Computed values

When full-Heusler Co2FeGe (j: 0.4, double counting: fixed, bands: pbesol, kelvin: 600) is calculated with PBEsol+DMFT at 600 K with J = 0.4 eV and a fixed double counting, the smaller of the magnetic-ion shares of the valence and conduction band edge states in DMFT, taken as 0 when no gap exists or a wide band sets it is 0.00 %.

When orthorhombic iron orthosilicate in Pnma, orthorhombic is calculated with PBEsol+DMFT at 600 K, the smaller of the magnetic-ion shares of the valence and conduction band edge states in DMFT, taken as 0 when no gap exists or a wide band sets it is 0.00 %.

We ran r2SCAN+DMFT at 600 K with a fixed double counting on BaFeRuGe2 in I-4m2 (double counting: fixed, bands: r2scan, kelvin: 600) and found that its smaller of the magnetic-ion shares of the valence and conduction band edge states in DMFT, taken as 0 when no gap exists or a wide band sets it is 0.00 %.

When monoclinic Ca5Ru2N6 in C2/c, monoclinic is calculated with PBEsol+DMFT at 600 K, the smaller of the magnetic-ion shares of the valence and conduction band edge states in DMFT, taken as 0 when no gap exists or a wide band sets it is 0.00 %.

When hexagonal Ba3CrN3 in P6_3/m, hexagonal (u: 7.0, double counting: following, bands: r2scan, kelvin: 600) is calculated with r2SCAN+DMFT at 600 K with U = 7 eV, the smaller of the magnetic-ion shares of the valence and conduction band edge states in DMFT, taken as 0 when no gap exists or a wide band sets it is 0.00 %.

We ran PBEsol+DMFT at 600 K with a fixed double counting on cubic Co3Ni in Pm-3n, cubic (double counting: fixed, bands: pbesol, kelvin: 600) and found that its smaller of the magnetic-ion shares of the valence and conduction band edge states in DMFT, taken as 0 when no gap exists or a wide band sets it is 0.00 % and its mean persistent Co moment (DMFT) is 1.01 μB.

When A15 V3Sb in Pm-3n is calculated with PBEsol+DMFT at 600 K with a fixed double counting, the smaller of the magnetic-ion shares of the valence and conduction band edge states in DMFT, taken as 0 when no gap exists or a wide band sets it is 0.00 %.

When hexagonal Mn3Fe3Si2B in P-62m, hexagonal (j: 0.64, double counting: fixed, bands: r2scan, kelvin: 600) is calculated with r2SCAN+DMFT at 600 K with J = 0.64 eV and a fixed double counting, the smaller of the magnetic-ion shares of the valence and conduction band edge states in DMFT, taken as 0 when no gap exists or a wide band sets it is 0.00 %.

When SrMg2Fe2Cu2P4 in I4mm (double counting: fixed, bands: pbesol, kelvin: 600) is calculated with PBEsol+DMFT at 600 K with a fixed double counting, the smaller of the magnetic-ion shares of the valence and conduction band edge states in DMFT, taken as 0 when no gap exists or a wide band sets it is 0.00 %.

We ran PBEsol+DMFT at 600 K with a fixed double counting on orthorhombic La2Fe3Si4 in Cmcm, orthorhombic (double counting: fixed, bands: pbesol, kelvin: 600) and found that its smaller of the magnetic-ion shares of the valence and conduction band edge states in DMFT, taken as 0 when no gap exists or a wide band sets it is 0.00 %.

When tetragonal Li2VN2 in P4_2/nmc, tetragonal (double counting: fixed, bands: pbesol, kelvin: 600) is calculated with PBEsol+DMFT at 600 K with a fixed double counting, the smaller of the magnetic-ion shares of the valence and conduction band edge states in DMFT, taken as 0 when no gap exists or a wide band sets it is 0.00 %.

When AlVO(BO3) in Pnma is calculated with PBEsol+DMFT at 600 K, the smaller of the magnetic-ion shares of the valence and conduction band edge states in DMFT, taken as 0 when no gap exists or a wide band sets it is 4 %.